DFT results

1. NaGeB6P (Amm2): r2SCAN volume of the conventional unit cell 225.0 Å³, number of atoms in the cell 18
2. VNi5 (P4/mmm): TM volume of the conventional unit cell (6 atoms) 64.96 Å³, volume per atom 10.83 Å³
3. Fe3CoPtNi (P4mm, no. 99): EAM (force field) (remark: doubtful: it relaxed to a cell whose proportions differ from the given one's by over 8%) volume of the conventional unit cell (Z = 1) 69.41 Å³, volume per atom 11.57 Å³
4. TlBiMnCl6 (P-31c, no. 163): r2SCAN+U+rVV10 volume of the conventional unit cell (Z = 2) 542.7 Å³
5. Ni2InAlO5 (C2/m, no. 12): HSE06 volume of the conventional unit cell (144 atoms) 1496 Å³
6. HfFeBC (P4/nmm): PBEsol (remark: not the ground state) volume of the conventional unit cell (Z = 2) 82.40 Å³
7. barium metavanadate (C2/m, no. 12): AM05 (remark: doubtful: it relaxed to a cell whose proportions differ from the given one's by over 8%) volume of the conventional unit cell (Z = 2) 290.9 Å³
8. Hg4SSe2Te (Pm): PET-MAD-S 1.6 (machine-learned potential) volume of the conventional unit cell 241.7 Å³, number of formula units Z 1
9. TaFeP2 (Pnma, no. 62): r2SCAN volume of the conventional unit cell 221.8 Å³, number of atoms in the cell 16, volume per atom 13.86 Å³
10. BaSrPd2Ga2Sn4 (Amm2, no. 38): r2SCAN+rVV10 volume of the conventional unit cell 487.8 Å³, number of atoms in the cell 20, volume per atom 24.39 Å³
11. 2H-zinc(II) selenide: r2SCAN volume of the conventional unit cell 90.97 Å³, number of atoms in the cell 4
12. ZrPtS4 (P3m1): MACE-MPA-0+D3(BJ) (machine-learned potential) volume of the conventional unit cell 123.5 Å³, number of formula units Z 1
13. Mg4HgS5 (R3m, no. 160): PET-MAD-S 1.6 (machine-learned potential) volume of the conventional unit cell (hexagonal axes) 701.5 Å³, number of formula units Z 3, volume per atom 23.38 Å³
14. LiNi4Sb2 (R-3m): HISS (remark: doubtful: it relaxed to a cell whose proportions differ from the given one's by over 8%) volume of the conventional unit cell (hexagonal axes, 21 atoms) 314.4 Å³
15. Bi2Te2Se (R-3m, no. 166): LDA volume of the conventional unit cell (hexagonal axes) 470.0 Å³, number of atoms in the cell 15, volume per atom 31.33 Å³
16. CaTi2SnO6 (Pmc21): r2SCAN volume of the conventional unit cell 238.8 Å³, number of atoms in the cell 20
17. Sc4PdAu2Ga (R-3m, no. 166): r2SCAN-L volume of the conventional unit cell (hexagonal axes, Z = 3) 456.5 Å³, volume per atom 19.02 Å³
18. Pt3In3BC (Amm2, no. 38): PBE volume of the conventional unit cell (16 atoms) 344.7 Å³
19. C20H12B2Br2 (P21/c, no. 14): r2SCAN+rVV10 volume of the conventional unit cell 769.0 Å³, number of formula units Z 2, volume per atom 10.68 Å³
20. perovskite FeTiO3 (Pnma): r2SCAN+U volume of the conventional unit cell 203.2 Å³, number of formula units Z 4
21. TiCoNiBe3 (P-6m2): r2SCAN volume of the conventional unit cell 61.50 Å³, number of formula units Z 1
22. Er2Y5Pd2Te2 (Imm2, no. 44): r2SCAN volume of the conventional unit cell 598.8 Å³, number of formula units Z 2, volume per atom 27.22 Å³
23. Sc2In4Te3S5 (Pm, no. 6): rev-vdW-DF2 volume of the conventional unit cell 389.3 Å³, number of formula units Z 1, volume per atom 27.81 Å³
24. Sc2AsPO6 (R3m, no. 160): WC volume of the conventional unit cell (hexagonal axes) 427.0 Å³, number of formula units Z 3
25. SbFeO3 (R3m, no. 160): SevenNet-l3i5 (machine-learned potential) volume of the conventional unit cell (hexagonal axes, Z = 3) 204.1 Å³
26. Y7ScO12 (C2/c, no. 15): r2SCAN volume of the conventional unit cell 1162 Å³, number of atoms in the cell 80
27. Ba2SmInSe5 (Cmc21): HSEsol volume of the conventional unit cell 1062 Å³, number of formula units Z 4
28. MoMnCo6 (P-6m2, no. 187): MACE-MPA-0 (machine-learned potential) volume of the conventional unit cell 91.39 Å³, number of atoms in the cell 8
29. Sr3Ni4 (P31m, no. 157): r2SCAN+rVV10 volume of the conventional unit cell (14 atoms) 363.0 Å³
30. indium(III) arsenate (I41/a, no. 88): PBEsol volume of the conventional unit cell 261.3 Å³, number of atoms in the cell 24
31. MnPt5 (Cmmm, no. 65): r2SCAN volume of the conventional unit cell (12 atoms) 182.4 Å³
32. Y3SnN (Pm-3m, no. 221): r2SCAN volume of the conventional unit cell 110.0 Å³, number of atoms in the cell 5